Computed values

compound & space group & system & functional & remark & minimum anti-site pair energy [eV] \\
\hline
Co$_7$Ni & #225 & - & r²SCAN & - & -0.06 \\
ZrNiSn & #62 & - & r²SCAN & - & 2.17 \\
MnFeGa & #194 & elements: metals & r²SCAN & - & 0.08 \\
ZrSi$_2$ & #63 & elements: metals & r²SCAN & - & 3.83 \\
Fe$_{10}$GaB$_3$ & #225 & - & r²SCAN & - & 0.66 \\
Gd$_3$Co$_2$Ge$_7$ & #65 & - & r²SCAN & another defect is cheaper & 1.67 \\